ScAlN2 (P3m1), -1.5% biaxial strain in the (0001) plane | PBE | hole mass (harmonic mean over directions): 2.585 m_e | energy relative to the unstrained cell: 4.371 meV/atom | mean in-plane stress, positive in tension: -3.721 GPa
Si<sub>5</sub>N<sub>7</sub> (P-1, no. 2) | r2SCAN | reflectance at 58.4 nm by TDDFT: 30.9 % | reflectance at 30.4 nm by TDDFT: 0.98 % | depth of absorption at 58.4 nm by TDDFT: 6.2 nm | depth of absorption at 30.4 nm by TDDFT: 28.4 nm
Pd<sub>3</sub>Pa<sub>2</sub>Ge<sub>4</sub> (P-1, no. 2) | r2SCAN | energy of formation: -0.6 eV/atom
AlH<sub>3</sub> (R-3c, no. 167), at 6 GPa | LDA | shear modulus (Hill average): 62.03 GPa | Young's modulus (Hill average): 143.4 GPa | elastic constant C11: 140.8 GPa | elastic constant C12: 14.42 GPa | elastic constant C13: 39.14 GPa
Ga<sub>2</sub>MgTe<sub>4</sub> (I-4, no. 82) | r2SCAN+rVV10 | electron mass in the lightest direction: 0.39 mₑ | electron mass in the heaviest direction: 0.48 mₑ | density-of-states mass of the electrons: 0.50 mₑ | electrons' distance to the next band at their edge: 0.03 eV | electrons' least distance to the next band, among the states near their edge: 0.01 eV | hole mass in the lightest direction: 0.80 mₑ
MgNaBO<sub>3</sub> (C2/m, no. 12) | r2SCAN | density: 2.97 g/cm³ | energy above competing phases: -4 meV/atom | cohesive energy: 5.54 eV/atom
K2PdBr6 (Fm-3m) | r2SCAN+rVV10 | density: 4.18 g/cm³ | cohesive energy: 2.79 eV/atom
Th<sub>2</sub>PNF<sub>2</sub> (P4/nmm, no. 129) | r2SCAN | net moment: 0.0 μB/atom